DFT results

At the DFT-PBEsol level, CaIrPd (Imma) shows a conventional cell volume (12 atoms) of 214.1 Å³ and a volume per atom of 17.84 Å³.
At the SCAN level, rhombohedral Mg6Sb3As (R-3m) shows a conventional cell volume (hexagonal axes) of 818.5 Å³, a number of formula units Z of 3 and a volume per atom of 27.28 Å³.
According to DFT-r2SCAN, hexagonal Y3Mg3RhGa2 (P-62m) has a conventional cell volume of 197.9 Å³ and a number of formula units Z of 1.
According to DFT (LDA), orthorhombic Ba2Pt2Zn (Immm) has a conventional cell volume (Z = 2) of 243.0 Å³.
According to SevenNet-0 (machine-learned potential), Ta (Im-3m) has a conventional cell volume (2 atoms) of 36.61 Å³ and a volume per atom of 18.30 Å³.
According to DFT-HSE06, triclinic Rb2Cd2OSe2 (P-1) has a conventional cell volume (7 atoms) of 194.2 Å³.
At the DFT-r2SCAN level, tetragonal Hf3ZrO8 (P-4m2) shows a conventional cell volume of 132.3 Å³ and a number of formula units Z of 1.
According to r2SCAN+rVV10, Sb2O3 (Pccn) has a conventional cell volume of 325.8 Å³, a number of atoms in the cell of 20 and a volume per atom of 16.29 Å³.